| formula | symmetry | system | theory | remark | formation energy [eV per atom] |
|---|---|---|---|---|---|
| In2KCsO2 | Cm | - | r²SCAN | - | -1.3 |
| Ca3HfZr2Sb6 | Cm | - | r²SCAN | - | -0.9 |
| Sn3CuFe2Hf3 | P-62m | - | PBEsol | - | -0.3 |
| WSnS2Se2 | P-3m1 | - | LDA | doubtful: it includes the strain energy of another functional's geometry | -0.4 |
| Y2ScIn | Imm2 | - | r²SCAN | - | -0.3 |
| Y2CuGe2O8 | Cm | - | r²SCAN | - | -2.5 |
| Co3Mn5 | Im-3m | - | r²SCAN | - | -0.1 |
| CrMoWTa | F-43m | - | r²SCAN | - | 0.0 |
| C8H12N6O6 | P2_1/c | - | r2SCAN+rVV10 | - | -0.5 |
| CuRu4 | C2/m | - | PBEsol | - | 0.2 |
| LuCsF4 | Cmcm | - | r²SCAN | - | -3.9 |
| In2Ag | P6_3/mmc | - | PBEsol | - | 0.0 |
| BaSeF | C2/m | - | r2SCANh | - | -2.9 |
| SnAlHf6 | P4/mmm | - | r²SCAN | - | -0.2 |
| Sn2AgBaS4 | Cmcm | - | r2SCAN+rVV10 | - | -0.9 |
| InMnGaH6 | P312 | - | PBEsol | - | 0.1 |
| CdAg2SiTe3Se | Cm | - | r²SCAN | - | -0.3 |
| Ir3Ge5 | P2_1/c | - | r²SCAN | - | -0.3 |
| Ba4N2FI | R-3m | - | PET-MAD-S 1.6 (machine-learned potential) | - | -1.7 |
| Pd2YBaP2 | P-3m1 | - | LDA | - | -1.2 |
| TiSb2O6F2 | P-3 | - | r2SCAN+D3(BJ) | - | -2.0 |
| PbxBa1−xTe (x = 0.486) | Fm-3m | statistically disordered mixed crystal | r2SCAN+rVV10 | - | -1.3 |
| Al6Co5 | Immm | - | LDA | doubtful: it includes the strain energy of another functional's geometry | -0.6 |
| GaAl4As5 | Imm2 | - | PET-MAD-S 1.6 (machine-learned potential) | - | -0.6 |
| Ac2LiSbS6 | P2_1/c | - | r²SCAN | - | -1.6 |
| Sc5CN4 | I4/m | - | WC | doubtful: it includes the strain energy of another functional's geometry | -1.9 |
| AuYP2 | P4/nmm | - | r²SCAN | - | -0.8 |
| AlCdSbTe | R3m | - | HSEsol | - | -0.4 |
| double perovskite Ba2YBiO6 | Fm-3m | - | HSE06 | - | -2.5 |
| Co2WY2 | Immm | - | r²SCAN | - | 0.0 |
| NiRhSrSb2 | P4/nmm | - | PBEsol | - | -0.6 |
| Rh8HfZn3 | P3m1 | - | LDA | doubtful: it includes the strain energy of another functional's geometry | -0.1 |